Tl2Zn3Se4 in Ibam (temperature: 300) was studied in Boltzmann equation in PET-MAD, on a structure that the potential relaxed and DFT didn't, where its avg. phonon linewidth/frequency (300 K, BTE, ML potential) equals 14.46 %. AgCsHgTe2 in Pnma (temperature: 300) was studied in Boltzmann equation in PET-MAD, on a structure that the potential relaxed and DFT didn't, where its avg. phonon linewidth/frequency (300 K, BTE, ML potential) equals 13.94 %. Within Boltzmann equation in PET-OMat, on a structure that the potential relaxed and DFT didn't, CsMnGaF7 in C2 (temperature: 300) is found to have an avg. phonon linewidth/frequency (300 K, BTE, ML potential) of 5.43 %, an off-diagonal share of the lattice thermal conductivity at 300 K in an MLIP-based BTE calculation of 57.06 %, a four-phonon scattering rate normalized to the total rate for heat-carrying phonons at 300 K (BTE with MLP force constants) of 14.9 % and a Λ50 at 300 K (phonon BTE, MLIP) of 1.4 nm. Within Boltzmann equation in PET-OMat, on a structure that the potential relaxed and DFT didn't, mariinskite (BeCr2O4) (temperature: 300) is found to have an avg. phonon linewidth/frequency (300 K, BTE, ML potential) of 0.41 %, an off-diagonal share of the lattice thermal conductivity at 300 K in an MLIP-based BTE calculation of 0.78 %, a four-phonon scattering rate normalized to the total rate for heat-carrying phonons at 300 K (BTE with MLP force constants) of 1.6 % and a Λ50 at 300 K (phonon BTE, MLIP) of 112.7 nm. As2Ba3Cd2Dy2O5 in P42/mnm (temperature: 300) was studied in Boltzmann equation in PET-OMat, on a structure that the potential relaxed and DFT didn't, where its avg. phonon linewidth/frequency (300 K, BTE, ML potential) equals 9.50 %.